{"compound": "MgCuZnCdSe4", "space_group": "I-4", "system": "under 6 GPa", "method": "r²SCAN", "remark": "without LO-TO splitting", "highest phonon wavenumber at q = 0 (without LO–TO splitting) [cm⁻¹]": 325}
{"compound": "Nb2CoMo6", "space_group": "C2/m", "method": "SevenNet-l3i5 (machine-learned potential)", "remark": "without LO-TO splitting", "highest phonon wavenumber at q = 0 (without LO–TO splitting) [cm⁻¹]": 236}
{"compound": "Pb2CdSnTe4", "space_group": "R3m", "system": "uniaxially strained by +2% along [0001]", "method": "PBEsol", "remark": "without LO-TO splitting", "highest phonon wavenumber at q = 0 (without LO–TO splitting) [cm⁻¹]": 129}
{"compound": "MgScPdSn", "space_group": "F-43m", "method": "SOGGA11", "remark": "without LO-TO splitting", "highest phonon wavenumber at q = 0 (without LO–TO splitting) [cm⁻¹]": 208}
{"compound": "Mg4Pt2PdAg", "space_group": "R-3m", "method": "PET-OMat-S (machine-learned potential)", "remark": "without LO-TO splitting", "highest phonon wavenumber at q = 0 (without LO–TO splitting) [cm⁻¹]": 282}
{"compound": "CaLaRh2", "space_group": "P4/mmm", "method": "PBEsol", "remark": "without LO-TO splitting", "highest phonon wavenumber at q = 0 (without LO–TO splitting) [cm⁻¹]": 225}
{"compound": "AgSiP", "space_group": "R3m", "method": "r²SCAN", "remark": "without LO-TO splitting", "highest phonon wavenumber at q = 0 (without LO–TO splitting) [cm⁻¹]": 527}
{"compound": "Li3YSc2S3Te3", "space_group": "P31m", "system": "-1.6% biaxial strain parallel to (10-10)", "method": "PET-OMAD-S (machine-learned potential)", "remark": "without LO-TO splitting", "highest phonon wavenumber at q = 0 (without LO–TO splitting) [cm⁻¹]": 408}
{"compound": "CdSiN2", "space_group": "I-42d", "method": "r²SCAN", "remark": "without LO-TO splitting", "highest phonon wavenumber at q = 0 (without LO–TO splitting) [cm⁻¹]": 921}
{"compound": "Li2PdF6", "space_group": "P4_2/mnm", "method": "r²SCAN", "remark": "without LO-TO splitting", "highest phonon wavenumber at q = 0 (without LO–TO splitting) [cm⁻¹]": 650}
{"compound": "titanite-type CaSi2O5", "method": "PBEsol", "remark": "without LO-TO splitting", "highest phonon wavenumber at q = 0 (without LO–TO splitting) [cm⁻¹]": 998}
{"compound": "InGa5As6", "space_group": "P31m", "system": "uniaxial ε_[11-20] = +3%, ε⊥ = 0", "method": "r²SCAN", "remark": "without LO-TO splitting", "highest phonon wavenumber at q = 0 (without LO–TO splitting) [cm⁻¹]": 258}